| Crystal | Space group | System | Functional | Remark | Result |
|---|---|---|---|---|---|
| Ag7 Ba1 F12 | Im-3, no. 204 | - | r2SCAN meta-GGA | - | site moments (F) 0.10 μB |
| Ga1 N2 P1 Zr4 | P-6m2, no. 187 | - | r2SCAN meta-GGA | - | interband ε2 (3 eV) 15; interband ε2 (5 eV) 7.1 |
| Co3 Cu1 Sc2 | R-3m, no. 166 | (10-17) surface plane | r2SCAN meta-GGA | - | surface energy 1.99 J/m2 |
| As1 Ba1 K1 | P63/mmc, no. 194 | - | GGA-PBEsol | - | lowest optical phonon at the zone centre (negative if imaginary) 56.82 cm⁻¹ |
| Hg1 P1 Sb1 Sn3 | P21/m, no. 11 | - | r2SCAN+rVV10 | - | plasma frequency 3.70 eV; rms Fermi velocity 6.83 ×10⁵ m/s; resistivity times mean free path 26.8 ×10⁻¹⁶ Ω m²; lowest plasma frequency 3.05 eV; highest plasma frequency 4.08 eV; resistivity times mean free path along best axis 22.2 ×10⁻¹⁶ Ω m² |
| Ba6Tc2ON6 | R-3 | - | r2SCAN meta-GGA | - | electrons outside the atoms per formula unit 0.29 |
| As2 Ga5 N2 Sb1 | R3m, no. 160 | - | GGA-PBEsol | - | lowest optical phonon at the zone centre (negative if imaginary) 33.82 cm⁻¹ |
| Cu2 Mg1 S1 Si1 Te3 | Cm, no. 8 | (11-1) surface plane, Te termination above Si, from the bulk band edges | r2SCAN+rVV10 | - | surface ionization energy 5.30 eV |
| Ag3 Ga3 In1 | P63/mmc, no. 194 | (0001) surface plane, 11.9 Å thick | r2SCAN meta-GGA | doubtful | density of states within about 0.2 eV of the Fermi level 0.436 states/eV per atom |
| Ag2 Hg1 S2 Sn1 Te2 | C2, no. 5 | p-type carriers | r2SCAN + spin-orbit coupling | The undoped crystal's own electrons and holes change the coefficient by 10 μV/K or more up to 10¹⁸ per cm³ at 300 K, up to 10¹⁹ at 600 K and up to 10²⁰ at 900 K, and the second set's often at heavier doping and lower temperature too. Those values, of which some even have their sign reversed, hang on the gap, and on giving electrons and holes the same relaxation time. r2SCAN usually makes a gap too narrow. HSE06 gives these bands a gap of 0.58 eV | Seebeck coefficient at 900 K (doping 1e+18 per cm³) -96 μV/K; Seebeck coefficient at 900 K (doping 1e+19 per cm³) -9 μV/K; Seebeck coefficient at 900 K (doping 1e+20 per cm³) 283 μV/K; Seebeck coefficient at 900 K (doping 1e+21 per cm³) 151 μV/K |
| Al1 Bi2 O5 | Pmc21, no. 26 | - | r2SCAN+rVV10 | - | formation energy -1.86 eV/atom |
| Ag2MnSe3 | C2/c | - | r2SCAN meta-GGA | - | mean Bader basin volume (Ag) 19.5 Å³; mean Bader basin volume (Mn) 12.2 Å³; mean Bader basin volume (Se) 26.8 Å³ |